DFT results

EAM (force field) predicts that PtFe (No. 166) has a unit-cell volume (hexagonal axes) of 75.82 Å³ and a number of atoms in the cell of 6. revPBE predicts that fluorite-type CoSi2 (No. 225) has a conventional cell volume (Z = 4) of 155.5 Å³. r²SCAN+rVV10 gives BeCs2SiS4 (No. 5) a cell volume (Z = 2) of 446.6 Å³. MACE-MPA-0 (machine-learned potential) predicts that Cu2Ag2SnSb (P4mm) has a unit-cell volume of 112.2 Å³ and a number of atoms in the cell of 6. r²SCAN predicts that NaAuSe2 (P21/c) has a volume of the conventional unit cell (16 atoms) of 388.8 Å³. r²SCAN+rVV10 predicts that PuKSe2 (No. 166) has a conventional cell volume (hexagonal axes, 12 atoms) of 360.5 Å³. optB88-vdW predicts that NaSi2N3 (No. 36) has a cell volume V of 260.9 Å³ and a number of atoms in the cell of 24. r²SCAN predicts that Ti2InN (P63/mmc) has a cell volume V of 114.5 Å³ and a number of atoms in the cell of 8. r²SCAN+rVV10 gives V2AcCs3S8 (No. 164) a unit cell volume of 456.3 Å³ and a number of atoms in the cell of 14. GGA-PBEsol predicts that SrCaS4 (P4/nbm) has a unit cell volume of 259.7 Å³ and a number of formula units Z of 2. r²SCAN predicts that TiNd2S5 (No. 55) has a unit cell volume of 339.4 Å³ and a number of atoms in the cell of 16. PET-OMAD-S (machine-learned potential) predicts that CaS3 (No. 41) has a unit cell volume of 340.0 Å³ and a number of atoms in the cell of 16. GGA-PBEsol gives TiZr3La4Si4 (No. 121) a volume of the unit cell of 561.3 Å³ and a number of formula units Z of 2. r²SCAN gives Li3BaYMg2Sb4 (P3m1) a unit cell volume of 292.9 Å³, a number of atoms in the cell of 11 and a volume per atom of 26.63 Å³. r²SCAN gives HfY2O5 (No. 62) a unit cell volume of 453.8 Å³ and a number of atoms in the cell of 32. PW91 predicts that Sn8AuCu (No. 21) has a unit-cell volume (20 atoms) of 518.9 Å³. r²SCAN+rVV10 predicts that AlBiBr6 (No. 2) has a unit cell volume of 520.3 Å³ and a number of formula units Z of 2. r²SCAN gives Y2Ge (No. 189) a unit cell volume (9 atoms) of 232.7 Å³. MACE-MPA-0 (machine-learned potential) gives double perovskite MoFeBa2O6 (No. 225) a unit cell volume (40 atoms) of 552.9 Å³. MACE-MPA-0 (machine-learned potential) gives WTiZnO6 (No. 8) a volume of the unit cell of 221.8 Å³ and a number of formula units Z of 2. r²SCAN+D4 gives AlOF (No. 109) a cell volume V (Z = 4) of 121.4 Å³. r²SCAN gives CaAg3Pd4O12 (Im-3) a unit cell volume of 449.2 Å³ and a number of atoms in the cell of 40. HSE predicts that In4LaBa3 (No. 123) has a conventional cell volume of 294.2 Å³ and a number of formula units Z of 1. r²SCAN+rVV10 gives SnTi4CdC2 (No. 187) a unit cell volume of 118.1 Å³ and a number of atoms in the cell of 8. OFR2 predicts that AuPt2Te6 (No. 162) has a volume of the unit cell of 223.7 Å³, a number of formula units Z of 1 and a volume per atom of 24.85 Å³. PET-OMAD-S (machine-learned potential) predicts that AgLaO2 (No. 166) has a unit cell volume (hexagonal axes) of 226.5 Å³ and a number of formula units Z of 3. r²SCAN predicts that FeCa2N2 (No. 12) has a unit cell volume (20 atoms) of 312.0 Å³ and a volume per atom of 15.60 Å³. SevenNet-l3i5+D3(BJ) (machine-learned potential) gives CaSr2O3 (No. 164) a conventional cell volume of 95.98 Å³ and a number of formula units Z of 1. GGA-PBEsol gives NaScTe2 (No. 113) a volume of the unit cell (8 atoms) of 222.6 Å³. PET-OMAD-S (machine-learned potential) gives Pd4Si (No. 125) a unit cell volume of 146.8 Å³ and a number of atoms in the cell of 10. r²SCAN predicts that PtRb2C2 (No. 91) has a unit-cell volume of 525.0 Å³ and a number of formula units Z of 4. PET-OMat-S (machine-learned potential) gives Sn2In4Au3 (No. 119) a volume of the conventional unit cell of 454.7 Å³ and a number of formula units Z of 2.